Computed values

ordered ScSe₀.₂₅S₀.₇₅ (space group No. 65) / hybrid DFT (HSE06) / calculated band gap 0.0 eV
K₃Ag₂FeF₉ (space group No. 12) / hybrid DFT (HSE06) / calculated band gap 0.6 eV
In2Ga4AsP3Sb2 (space group C2) / DFT (r2SCAN) / calculated band gap 0.4 eV
Ca2Co3O8 (space group P-1) / GW (G0W0 from r²SCAN) / calculated band gap 1.3 eV